Computed values

In2S2Ta [R-3m] / vdW-DF-cx / cell volume V (hexagonal axes): 648.0 Å³ / number of atoms in the cell: 30
FLiO3S [P1] / r²SCAN / unit cell volume (6 atoms): 100.1 Å³ / volume per atom: 16.69 Å³
BiGaO3 [Cmc21] / r²SCAN / unit cell volume: 260.2 Å³ / number of formula units Z: 4
Cu2GaMnTe4 [I-4] / PET-OMat-S (machine-learned potential) / unit-cell volume (16 atoms): 446.2 Å³